DFT results

optB86b-vdW run on rhombohedral AgMgInI6 in R3, rhombohedral finished: net moment per formula unit = 0.00 μB
PBEsol run on monoclinic Li2FeSe3 in C2/m, monoclinic (remark: another spin order may be lower) finished: total magnetic moment per formula unit = 1.93 μB
r²SCAN+U run on orthorhombic LiAlCr2V2O8 in C2221, orthorhombic finished: total spin moment = 2.00 μB per formula unit
PBE run on tetragonal Ca4GdMg4 in I4/mmm, tetragonal finished: magnetic moment per formula unit = 0.00 μB